{"formula": "rhombohedral Mg2AlNbO6 (magnesium aluminum niobium oxide)", "sg": "R3, No. 146", "xc": "DFT (r2SCAN)", "density [g/cm³]": 4.31, "energy above competing phases [meV/atom]": 40, "cohesive energy [eV/atom]": 6.10}
{"formula": "orthorhombic CsHgInF6 (cesium mercury indium fluoride)", "sg": "Imma, No. 74", "xc": "DFT (r2SCAN)", "quadrupole coupling size (In) [MHz]": 131, "highest NQR line (In) [MHz]": 21.8}
{"formula": "K3DyBi2Se6", "sg": "C2/m", "xc": "hybrid DFT (HSE06)", "remark": "4f levels left out", "calculated band gap [eV]": 2.49}
{"formula": "orthorhombic Y3Ga2Sn2 intermetallic", "sg": "Immm, No. 71", "xc": "DFT (r2SCAN)", "remark": "metallic, and in good metals electrons carry most of the heat", "bulk over shear modulus": 1.56, "longitudinal sound speed [km/s]": 4.69, "transverse sound speed [km/s]": 2.76, "mean sound speed [km/s]": 3.05, "Debye temperature [K]": 312, "minimum lattice thermal conductivity [W/(m K)]": 0.67}
{"formula": "rhombohedral ScZr2NbZn8 intermetallic", "sg": "R3m, No. 160", "xc": "DFT (r2SCAN)", "plasma frequency [eV]": 2.51, "rms Fermi velocity [×10⁵ m/s]": 3.17, "resistivity times mean free path [×10⁻¹⁶ Ω m²]": 27.0, "lowest plasma frequency [eV]": 2.43, "highest plasma frequency [eV]": 2.55, "resistivity times mean free path along best axis [×10⁻¹⁶ Ω m²]": 24.3}
{"formula": "orthorhombic rubidium triiodide", "sg": "Pnma, No. 62", "case": "temp. 300 K", "xc": "r2SCAN+rVV10", "frequency below which heat is carried in 100 nm grains (50%) [cm-1]": 21, "frequency below which heat is carried in 100 nm grains (90%) [cm-1]": 54}
{"formula": "PbPa2O6", "sg": "P-3m1", "xc": "DFT (r2SCAN)", "electrons per atom (filled shells, Pa 5f)": 1.5, "band centre from the valence band top (filled shells, Pa 5f) [eV]": -2.34, "electrons per atom (filled shells, O 2p)": 4.6, "band centre from the valence band top (filled shells, O 2p) [eV]": -2.70}
{"formula": "tetragonal barium tetrafluorostannate", "case": "interstitial hydrogen, at the allowed chemical potentials that minimize its formation energy", "xc": "r2SCAN+rVV10 with HSE06 band edges", "formation energy with Fermi level at valence band top (charge +1) [eV]": -0.92, "formation energy with Fermi level at valence band top (charge 0) [eV]": 2.67, "formation energy with Fermi level at valence band top (charge -1) [eV]": 4.41}